{"formula": "monoclinic sodium tetrachlorobismuthate", "sg": "C2/c", "xc": "HSE06 hybrid DFT", "calculated smallest valence-to-conduction band separation at the same k-point [eV]": 4.82, "calculated electronic band gap Eg with SOC included [eV]": 3.72, "calculated minimum direct band gap with spin-orbit coupling [eV]": 3.75}